Computed values

Crystal, Space group, Functional, Result
orthorhombic Ge2 Rh3, Cmcm, DFT-r2SCAN, unit cell volume 292.0 Å³; number of atoms in the cell 20; volume per atom 14.60 Å³
rhombohedral C2 Ga2 Ti3, R-3m, DFT-r2SCAN, "unit cell volume (hexagonal axes, 21 atoms) 279.3 Å³"
Ca2SnTe3, P-3m1, PET-OMat-S (machine-learned potential), unit cell volume (6 atoms) 198.8 Å³
wadeite-type K2Si4O9, -, "PET-OMat (a learned potential that was trained on PBE), at its own relaxed structure and not DFT's", unit cell volume 375.3 Å³; number of formula units Z 2
rhombohedral Co1 Ge1 Sr2, R3m, DFT-r2SCAN, "unit cell volume (hexagonal axes, 12 atoms) 370.7 Å³"
monoclinic Fe1 Na3 O2, C2/m, DFT-r2SCAN, unit cell volume 428.4 Å³; number of atoms in the cell 24
rhombohedral O6 Pt1 Sr4, R-3c, r2SCAN+rVV10, "unit cell volume (hexagonal axes, 66 atoms) 968.2 Å³; volume per atom 14.67 Å³"
monoclinic Ag1 Au1 I2 In2 N2, C2, PET-MAD-S 1.6 (machine-learned potential), unit cell volume 388.3 Å³; number of formula units Z 2; volume per atom 24.27 Å³
triclinic Bi1 F1 O6 P2, P-1, r2SCAN+rVV10, unit cell volume (Z = 4) 619.6 Å³
monoclinic Al1 F6 K2 Rb1, P21/c, DFT-r2SCAN, unit cell volume (20 atoms) 327.0 Å³
tetragonal Si2 Y1, I4/mmm, DFT-r2SCAN, unit cell volume (6 atoms) 132.2 Å³
monoclinic Hf1 Nb1 O4, Pc, MACE-MPA-0 (machine-learned potential), unit cell volume (12 atoms) 132.6 Å³
ScSiGe, Cmcm, DFT-r2SCAN, unit cell volume (12 atoms) 211.1 Å³; volume per atom 17.59 Å³
tetragonal Br1 Cs2 I5 Si1, I4mm, PET-OMAD-S (machine-learned potential), unit cell volume 701.3 Å³; number of atoms in the cell 18
tetragonal ordered K0.5Na0.5H, P4/mmm, CHGNet 0.3.0 (machine-learned potential), unit cell volume 75.84 Å³; number of atoms in the cell 4
orthorhombic C2 Co3 Mg2 Ni3, Pmmm, DFT-PBEsol, unit cell volume 105.2 Å³; number of formula units Z 1